Calculations on tetragonal RuMn (P4/mmm) with PBEsol yield a volume of 12.2 Å³ per atom.
Calculations on cubic Ca2Sc6O (Fm-3m) with MACE-MPA-0 (machine-learned potential) yield a lowest optical phonon at the zone centre (negative if imaginary) of 97.05 cm⁻¹.
Calculations on the F-Mo pair (FO–MoIn) in c-indium oxide with HSE06 yield a binding energy (positive if they attract) (F_O(+1) + Mo_In(+3) → F_O–Mo_In(+4)) of -1.13 eV, a binding energy (positive if they attract) (F_O(+1) + Mo_In(+2) → F_O–Mo_In(+3)) of -0.82 eV and a binding energy (positive if they attract) (F_O(+1) + Mo_In(+1) → F_O–Mo_In(+2)) of -0.48 eV.
Calculations on triclinic Sm3AuO6 (P-1) with r2SCAN yield a highest polar longitudinal frequency of 670 cm-1.
With r2SCAN, we obtain for orthorhombic LuAP a strongest Raman line of 295 cm-1, a strongest Raman line percent of area of 14, a strongest Raman line efficiency of 12 ×10⁻⁹ per cm per sr, a total Raman efficiency of 83 ×10⁻⁹ per cm per sr and a mean electronic permittivity of 3.82.
With r2SCAN, we obtain for orthorhombic Y2Pd5Cu5 (Pmmm) an electrons per atom (filled shells, Y 4d) of 1.9, a band centre from the Fermi level (filled shells, Y 4d) of -2.97 eV, an electrons per atom (filled shells, Pd 4d) of 9.4, a band centre from the Fermi level (filled shells, Pd 4d) of -3.12 eV, an electrons per atom (filled shells, Cu 3d) of 9.8 and a band centre from the Fermi level (filled shells, Cu 3d) of -2.77 eV.
With HSE06, we obtain for cubic ScRhNiGa (F-43m) a lowest optical phonon at the zone centre (negative if imaginary) of 141.3 cm⁻¹.
Calculations on triclinic C12H23PSe (P-1) with r2SCAN+rVV10 yield a mean Bader charge (C) of -0.14 e, a mean Bader charge (H) of 0.01 e, a mean Bader charge (P) of 2.01 e and a mean Bader charge (Se) of -0.58 e.
Calculations on the (101) surface of orthorhombic TaNiB2 (Pnma) (spin polarisation off) with r2SCAN yield a work function of 4.54 eV.
Calculations on tetragonal Li2CsICl2 (I-42m) with r2SCAN yield a formation energy of -1.94 eV per atom.
With r2SCAN shifted to the HSE06 gap, we obtain for barytocalcite barium calcium carbonate a refractive index at 589 nm (at 41° from c) of 1.56, a refractive index at 589 nm (along b) of 1.71 and a refractive index at 589 nm (at 25° from a) of 1.72. In experiments on BaCa(CO3)2 (P21/m), the refractive index is 1.686 (barytocalcite, at 589 nm, greatest principal value).
With LDA, we obtain for the (010) surface of orthorhombic Na5InO4 (Pmmn) (film 7.6 angstroms in thickness) a surface electron affinity of 2.53 eV.